DFT results

Crystal & Symmetry & Method & Remark & Result \\
\hline
Sn$_{2}$TeS$_{6}$ & P$\bar{3}$1m & r²SCAN + SOC & The undoped crystal's own electrons and holes change the coefficient by 10 μV/K or more up to 10¹⁸ per cm³ at 900 K, and the second set's often at heavier doping and lower temperature too. Those values hang on the gap, and on giving electrons and holes the same relaxation time. r2SCAN usually makes a gap too narrow. HSE06 gives these bands a gap of 1.36 eV & intrinsic a-axis thermopower at 600 K -393 μV K⁻¹; intrinsic a-axis thermopower at 900 K -277 μV K⁻¹; undoped c-axis Seebeck coefficient at 600 K 194 μV K⁻¹; undoped c-axis Seebeck coefficient at 900 K 189 μV K⁻¹ \\
C9H9Br2CuN2 & C2/m & r²SCAN + SOC & The undoped crystal's own electrons and holes change the coefficient by 10 μV/K or more up to 10¹⁹ per cm³ at 300 K, up to 10²¹ at 600 K and up to 10²¹ at 900 K, and the second set's often at heavier doping and lower temperature too. Those values, of which some even have their sign reversed, hang on the gap, and on giving electrons and holes the same relaxation time. r2SCAN usually makes a gap too narrow. HSE06 gives these bands a gap of 1.19 eV; The holes are so heavy that they may hop rather than move in bands, which the calculation assumes & S (undoped, 300 K) -321 μV K⁻¹; S (undoped, 600 K) -159 μV K⁻¹; S (undoped, 900 K) -112 μV K⁻¹ \\
ordered In$_{0.125}$Ga$_{0.875}$As & F$\bar{4}$3m & HSE06 + SOC & - & S (undoped, 600 K) -600 μV K⁻¹; S (undoped, 900 K) -380 μV K⁻¹ \\
Cu$_{2}$Ga$_{2}$Te$_{3}$Se & C2 & HSE06 + SOC & - & S (undoped, 600 K) -552 μV K⁻¹; S (undoped, 900 K) -328 μV K⁻¹ \\
MoCoB (molybdenum cobalt boride) & Pnma & r²SCAN + SOC & The undoped crystal's own electrons and holes change the coefficient by 10 μV/K or more up to 10²¹ per cm³ at 300 K, up to 10²¹ at 600 K and up to 10²¹ at 900 K, and the second set's often at heavier doping and lower temperature too. Those values hang on the overlap, and on giving electrons and holes the same relaxation time. r2SCAN can close a real gap. HSE06 gives these bands no gap & intrinsic a-axis thermopower at 300 K 2 μV K⁻¹; intrinsic a-axis thermopower at 600 K 1 μV K⁻¹; intrinsic a-axis thermopower at 900 K -3 μV K⁻¹; undoped b-axis Seebeck coefficient at 300 K -3 μV K⁻¹; undoped b-axis Seebeck coefficient at 600 K -4 μV K⁻¹; undoped b-axis Seebeck coefficient at 900 K -5 μV K⁻¹ \\
HfTi$_{2}$Ni$_{3}$PdAs$_{4}$ & Pm & HSE06 + SOC & - & S (undoped, 300 K) -13 μV K⁻¹; S (undoped, 600 K) -14 μV K⁻¹; S (undoped, 900 K) -9 μV K⁻¹ \\
ruarsite (RuAsS) & P21/c & HSE06 + SOC & - & Seebeck coefficient along the maximum-conductivity direction at zero doping and T = 900 K -124 μV K⁻¹; 900 K undoped thermopower along the axis of second-highest σ 250 μV K⁻¹; intrinsic thermopower along the third most conductive direction at 900 K 701 μV K⁻¹ \\
WMo$_{2}$Te$_{4}$Se$_{2}$ & P3m1 & HSE06 + SOC & - & S (undoped, 600 K) -356 μV K⁻¹; S (undoped, 900 K) -282 μV K⁻¹ \\
In6S7 & P21/m & HSE06 + SOC & - & Seebeck coefficient along the maximum-conductivity direction at zero doping and T = 600 K -217 μV K⁻¹; Seebeck coefficient along the maximum-conductivity direction at zero doping and T = 900 K -167 μV K⁻¹; 600 K undoped thermopower along the axis of second-highest σ 210 μV K⁻¹; 900 K undoped thermopower along the axis of second-highest σ 136 μV K⁻¹; intrinsic thermopower along the third most conductive direction at 600 K -297 μV K⁻¹; intrinsic thermopower along the third most conductive direction at 900 K -290 μV K⁻¹ \\
AgZnGaSe$_{3}$ (silver zinc gallium selenide) & Cm & HSE06 + SOC & - & S (undoped, 900 K) -405 μV K⁻¹ \\
MgCdSi2As4 & I-4 & r²SCAN + SOC & - & intrinsic a-axis thermopower at 900 K -407 μV K⁻¹; undoped c-axis Seebeck coefficient at 900 K -266 μV K⁻¹ \\
MgSb4Te7 & P-3m1 & r²SCAN + SOC & The undoped crystal's own electrons and holes change the coefficient by 10 μV/K or more up to 10¹⁸ per cm³ at 300 K, up to 10¹⁹ at 600 K and up to 10²⁰ at 900 K, and the second set's often at heavier doping and lower temperature too. Those values, of which some even have their sign reversed, hang on the gap, and on giving electrons and holes the same relaxation time. r2SCAN can close a real gap. HSE06 gives these bands a gap of 0.12 eV & intrinsic a-axis thermopower at 300 K -34 μV K⁻¹ \\
InSe2 & C2/m & HSE06 + SOC & - & S (undoped, 600 K) -312 μV K⁻¹; S (undoped, 900 K) -197 μV K⁻¹ \\
Ca$_{5}$Ga$_{2}$Sb$_{6}$ (calcium gallium antimonide) & Pbam & r²SCAN + SOC & The undoped crystal's own electrons and holes change the coefficient by 10 μV/K or more up to 10¹⁹ per cm³ at 300 K, up to 10²⁰ at 600 K and up to 10²⁰ at 900 K, and the second set's often at heavier doping and lower temperature too. Those values, of which some even have their sign reversed, hang on the gap, and on giving electrons and holes the same relaxation time. r2SCAN usually makes a gap too narrow. HSE06 gives these bands a gap of 0.30 eV & undoped c-axis Seebeck coefficient at 300 K 7 μV K⁻¹; undoped c-axis Seebeck coefficient at 600 K 12 μV K⁻¹; undoped c-axis Seebeck coefficient at 900 K 19 μV K⁻¹ \\
CaBiCuS$_{3}$ (calcium bismuth copper sulfide) & P2$_{1}$/m & r²SCAN + SOC & The undoped crystal's own electrons and holes change the coefficient by 10 μV/K or more up to 10¹⁹ per cm³ at 600 K and up to 10²⁰ at 900 K, and the second set's often at heavier doping and lower temperature too. Those values, of which some even have their sign reversed, hang on the gap, and on giving electrons and holes the same relaxation time. r2SCAN usually makes a gap too narrow. HSE06 gives these bands a gap of 1.22 eV & intrinsic thermopower along the third most conductive direction at 300 K -845 μV K⁻¹; intrinsic thermopower along the third most conductive direction at 600 K -534 μV K⁻¹; intrinsic thermopower along the third most conductive direction at 900 K -366 μV K⁻¹ \\
BaWN$_{3}$ (barium tungsten nitride) & C2/m & r²SCAN + SOC & The undoped crystal's own electrons and holes change the coefficient by 10 μV/K or more up to 10¹⁸ per cm³ at 900 K, and the second set's often at heavier doping and lower temperature too. Those values hang on the gap, and on giving electrons and holes the same relaxation time. r2SCAN usually makes a gap too narrow. HSE06 gives these bands a gap of 2.02 eV & S (undoped, 900 K) 50 μV K⁻¹ \\
La$_{4}$N$_{2}$Se$_{2}$S & C2/m & r²SCAN + SOC & The undoped crystal's own electrons and holes change the coefficient by 10 μV/K or more up to 10¹⁸ per cm³ at 900 K, and the second set's often at heavier doping and lower temperature too. Those values hang on the gap, and on giving electrons and holes the same relaxation time. r2SCAN usually makes a gap too narrow. HSE06 gives these bands a gap of 1.62 eV & S (undoped, 900 K) -104 μV K⁻¹ \\
Sr3Bi2 & R-3 & r²SCAN + SOC & The undoped crystal's own electrons and holes change the coefficient by 10 μV/K or more up to 10¹⁸ per cm³ at 300 K, up to 10¹⁹ at 600 K and up to 10¹⁹ at 900 K, and the second set's often at heavier doping and lower temperature too. Those values hang on the gap, and on giving electrons and holes the same relaxation time. r2SCAN usually makes a gap too narrow. HSE06 gives these bands a gap of 0.25 eV & intrinsic a-axis thermopower at 300 K -52 μV K⁻¹; intrinsic a-axis thermopower at 600 K -48 μV K⁻¹; intrinsic a-axis thermopower at 900 K -7 μV K⁻¹; undoped c-axis Seebeck coefficient at 300 K 182 μV K⁻¹; undoped c-axis Seebeck coefficient at 600 K 182 μV K⁻¹; undoped c-axis Seebeck coefficient at 900 K 182 μV K⁻¹ \\
SrBiO$_{3}$ (strontium bismuth oxide) & C2/m & r²SCAN + SOC & The undoped crystal's own electrons and holes change the coefficient by 10 μV/K or more up to 10¹⁸ per cm³ at 600 K and up to 10¹⁹ at 900 K, and the second set's often at heavier doping and lower temperature too. Those values, of which some even have their sign reversed, hang on the gap, and on giving electrons and holes the same relaxation time. r2SCAN usually makes a gap too narrow. HSE06 gives these bands a gap of 0.97 eV & intrinsic thermopower along the third most conductive direction at 300 K -676 μV K⁻¹; intrinsic thermopower along the third most conductive direction at 600 K -346 μV K⁻¹; intrinsic thermopower along the third most conductive direction at 900 K -242 μV K⁻¹ \\
monoclinic barium bismuth oxide & C2/m & r²SCAN + SOC & The undoped crystal's own electrons and holes change the coefficient by 10 μV/K or more up to 10¹⁸ per cm³ at 300 K, up to 10²⁰ at 600 K and up to 10²⁰ at 900 K, and the second set's often at heavier doping and lower temperature too. Those values, of which some even have their sign reversed, hang on the gap, and on giving electrons and holes the same relaxation time. r2SCAN usually makes a gap too narrow. HSE06 gives these bands a gap of 0.59 eV & S (undoped, 300 K) -118 μV K⁻¹; S (undoped, 600 K) -66 μV K⁻¹; S (undoped, 900 K) -58 μV K⁻¹ \\
tungsten sulfide selenide (WSeS) & P$\bar{6}$m2 & r²SCAN + SOC & The undoped crystal's own electrons and holes change the coefficient by 10 μV/K or more up to 10¹⁸ per cm³ at 600 K and up to 10¹⁹ at 900 K, and the second set's often at heavier doping and lower temperature too. Those values hang on the gap, and on giving electrons and holes the same relaxation time. r2SCAN usually makes a gap too narrow. HSE06 gives these bands a gap of 0.98 eV & intrinsic a-axis thermopower at 600 K -171 μV K⁻¹; intrinsic a-axis thermopower at 900 K -141 μV K⁻¹; undoped c-axis Seebeck coefficient at 600 K 756 μV K⁻¹; undoped c-axis Seebeck coefficient at 900 K 357 μV K⁻¹ \\
tungsten digermanide (WGe$_{2}$) & Pnma & r²SCAN + SOC & The undoped crystal's own electrons and holes change the coefficient by 10 μV/K or more up to 10²¹ per cm³ at 300 K, up to 10²¹ at 600 K and up to 10²¹ at 900 K, and the second set's often at heavier doping and lower temperature too. Those values hang on the overlap, and on giving electrons and holes the same relaxation time. HSE06 gives these bands no gap & S (undoped, 600 K) 9 μV K⁻¹ \\
CoAuS2 & P63/mmc & HSE06 + SOC & - & S (undoped, 600 K) -137 μV K⁻¹; S (undoped, 900 K) -127 μV K⁻¹ \\
Pd-Ga compound Pd$_{3}$Ga$_{7}$ & Im$\bar{3}$m & r²SCAN + SOC & The undoped crystal's own electrons and holes change the coefficient by 10 μV/K or more up to 10²¹ per cm³ at 300 K, up to 10²¹ at 600 K and up to 10²¹ at 900 K, and the second set's often at heavier doping and lower temperature too. Those values hang on the overlap, and on giving electrons and holes the same relaxation time. HSE06 gives these bands no gap & S (undoped, 300 K) 2 μV K⁻¹; S (undoped, 600 K) 3 μV K⁻¹; S (undoped, 900 K) 5 μV K⁻¹ \\